DFT results

hexagonal Hf2CSb (P63/mmc, no. 194) was studied in PET-OMat-S (machine-learned potential), where its volume of the conventional unit cell equals 139.8 Å³, its number of atoms in the cell equals 8 and its volume per atom equals 17.48 Å³.
Within GGA-PBEsol, In2NP (R3m) is found to have a volume of the conventional unit cell (hexagonal axes) of 241.8 Å³, a number of atoms in the cell of 12 and a volume per atom of 20.15 Å³.
Zn3GaS4Cl (P-4) was studied in r²SCAN+rVV10, where its volume of the conventional unit cell equals 745.9 Å³ and its number of formula units Z equals 4.
orthorhombic SiGe2N4 (Imma, no. 74) was studied in GGA-PBEsol, where its volume of the conventional unit cell equals 264.5 Å³, its number of formula units Z equals 4 and its volume per atom equals 9.448 Å³.
Within r2SCAN meta-GGA, trigonal CdAs2O6 (P-31m, no. 162) is found to have a volume of the conventional unit cell of 99.72 Å³ and a number of formula units Z of 1.
Within r2SCAN meta-GGA, tetragonal Y12Pd2Cd3 (I4/mmm, no. 139) is found to have a volume of the conventional unit cell (Z = 2) of 963.2 Å³ and a volume per atom of 28.33 Å³.
simple cubic Sn was studied in GGA-PBEsol, where its volume of the conventional unit cell equals 27.72 Å³, its number of atoms in the cell equals 1 and its volume per atom equals 27.72 Å³.
monoclinic In2Ga2AlSb5 (Cm, no. 8) was studied in GGA-PBE, where its volume of the conventional unit cell equals 650.2 Å³ and its number of formula units Z equals 2.
LiVCl3 (R3c) was studied in r²SCAN+U, where its volume of the conventional unit cell (hexagonal axes) equals 591.6 Å³ and its number of formula units Z equals 6.
Within r2SCAN meta-GGA, cubic NbCoRhZn (F-43m, no. 216) is found to have a volume of the conventional unit cell of 222.9 Å³ and a number of atoms in the cell of 16.
Within BEEF-vdW, AuI (Cmcm) (remark: doubtful: it relaxed to a cell whose proportions differ from the given one's by over 8%) is found to have a volume of the conventional unit cell of 356.1 Å³ and a number of formula units Z of 4.
hexagonal Hf3Zr3GeSi2 (P-62m, no. 189) was studied in PET-OMat-S (machine-learned potential), where its volume of the conventional unit cell equals 176.3 Å³ and its number of formula units Z equals 1.
orthorhombic Ta2NiIrPt2Zn2 (C222, no. 21) was studied in SOGGA, where its volume of the conventional unit cell equals 229.0 Å³ and its number of formula units Z equals 2.
Within PBE+D3(BJ), VS2 (P-3m1) is found to have a volume of the conventional unit cell (Z = 1) of 47.95 Å³.
Cs2BiNpO6 (Fm-3m) was studied in r2SCAN meta-GGA, where its volume of the conventional unit cell (40 atoms) equals 695.6 Å³ and its volume per atom equals 17.39 Å³.
orthorhombic TiRe3B2 (Fmm2, no. 42) was studied in r2SCAN meta-GGA, where its volume of the conventional unit cell equals 277.2 Å³ and its number of formula units Z equals 4.
Within r²SCAN+U, orthorhombic Na2FeO3 (Fdd2, no. 43) is found to have a volume of the conventional unit cell of 1017 Å³ and a number of formula units Z of 16.
Within PET-OMat-S (machine-learned potential), tetragonal CaPd4Sn2 (I4/mcm, no. 140) is found to have a volume of the conventional unit cell of 564.1 Å³ and a number of atoms in the cell of 28.
Within BLYP+D3(BJ)-ATM, monoclinic La3YO6 (Cm, no. 8) is found to have a volume of the conventional unit cell (20 atoms) of 315.3 Å³.
rhombohedral Fe5SiO8 (R3m, no. 160) was studied in r²SCAN+U, where its volume of the conventional unit cell (hexagonal axes, Z = 3) equals 436.0 Å³.
Within GGA-PBEsol, monoclinic MgSnSi2O7 (C2, no. 5) is found to have a volume of the conventional unit cell of 250.7 Å³, a number of atoms in the cell of 22 and a volume per atom of 11.40 Å³.
Within MACE-MPA-0 (machine-learned potential), CoPt5 (P4/mmm) is found to have a volume of the conventional unit cell of 90.13 Å³, a number of formula units Z of 1 and a volume per atom of 15.02 Å³.
Within RPBE, trigonal Cd3Zn3SSe5 (P3m1, no. 156) is found to have a volume of the conventional unit cell of 322.7 Å³ and a number of formula units Z of 1.
Within r2SCAN meta-GGA, tetragonal Pd5CuP (P4/mmm, no. 123) is found to have a volume of the conventional unit cell of 102.1 Å³ and a number of formula units Z of 1.
monoclinic Cu2ZnSnS2Se2 (C2, no. 5) was studied in optB88-vdW, where its volume of the conventional unit cell (Z = 2) equals 359.4 Å³.
rhombohedral AlGePo (R-3m, no. 166) was studied in r²SCAN+rVV10, where its volume of the conventional unit cell (hexagonal axes) equals 532.8 Å³ and its number of formula units Z equals 6.
InI (Cmcm) was studied in BLYP (remark: it relaxed far from the starting structure), where its volume of the conventional unit cell (8 atoms) equals 607.2 Å³.
Within r2SCAN meta-GGA, Y2InS (P63/mmc) is found to have a volume of the conventional unit cell (8 atoms) of 202.0 Å³.
Within r2SCAN meta-GGA, W3MoC4 (P-6m2) is found to have a volume of the conventional unit cell of 83.17 Å³ and a number of formula units Z of 1.
monoclinic RhPtAl2 (C2/m, no. 12) was studied in r2SCAN meta-GGA, where its volume of the conventional unit cell equals 114.9 Å³ and its number of atoms in the cell equals 8.
Within r²SCAN+D3(BJ), 3R-Lu2CCl2 is found to have a volume of the conventional unit cell (hexagonal axes) of 300.9 Å³ and a number of atoms in the cell of 15.
MnNbSe4 (P2/m) was studied in r²SCAN+rVV10, where its volume of the conventional unit cell equals 134.1 Å³ and its number of formula units Z equals 1.